Formula & Space group & Theory & Result \\
\hline
V2BC & Amm2 & r2SCAN+SOC & unit cell volume (Z = 2) 68.44 Å³ \\
SnGeTe2 & P4/mmm & DFT (PBEsol) & unit-cell volume 113.2 Å³; number of formula units Z 1 \\
intermetallic TaWCo$_4$ & P6$_3$mc & EAM (force field) & cell volume 155.1 Å³; number of formula units Z 2 \\
intermetallic KYAu$_{10}$ & P6/mmm & DFT (PBEsol) & unit cell volume (12 atoms) 241.8 Å³ \\